Simulation summary

Task: estimate the PET-MAD-S 1.6 (machine-learned potential) result for Ti2AgCu in P4mm.
Answer: volume per atom 15.6 Å^3/atom

Task: estimate the r2SCAN result for PtRu<sub>3</sub> in Pm-3m.
Answer: volume per atom 13.9 Å^3/atom